1. Pt6CrTa in P4/mmm, No. 123: DFT (r2SCAN) Fermi-level density of states 0.62 per eV per atom
2. TaPtZnO6 in P42nm, No. 102: DFT (r2SCAN) Fermi-level density of states 0.30 per eV per atom
3. RhSc2La in P4/mmm, No. 123: DFT (r2SCAN) Fermi-level density of states 1.10 per eV per atom
4. BaPtCuIn5 in Imm2: DFT (r2SCAN) Fermi-level density of states 0.33 per eV per atom
5. Ga12TiSc3 in P4/mmm, No. 123: DFT (r2SCAN) Fermi-level density of states 0.40 per eV per atom
6. ZnIrRuHf in F-43m, No. 216: DFT (r2SCAN) Fermi-level density of states 0.67 per eV per atom
7. Ir12CrTi3 in P4/mmm, No. 123: DFT (r2SCAN) Fermi-level density of states 0.61 per eV per atom
8. ScGeSi in Cmcm, No. 63: DFT (r2SCAN) Fermi-level density of states 0.34 per eV per atom